Compound & Symmetry & Theory & Total magnetic moment [μB/formula unit] \\
\hline
ThBeAl & P-6m2 & r²SCAN & 0.59 \\